DFT results

Mg5Ag3 [Cmmm] was studied in HSE06, where its E_f equals -0.16 eV atom⁻¹.
Within mTASK, AgPd(IO3)3 [P-1] (at the r²SCAN equilibrium geometry) is found to have a computed band gap Eg of 2.22 eV.
Within r2SCAN, BaSrLaBiO6 [Pc] is found to have a CBM effective mass of 1.00 m_0.
SrCaMgAs2 [Cmc2_1] (at 600 kelvin) was studied in r2SCAN+rVV10, where its ω at 50% κph accumulation equals 49 cm⁻¹ and its ω at 90% κph accumulation equals 125 cm⁻¹.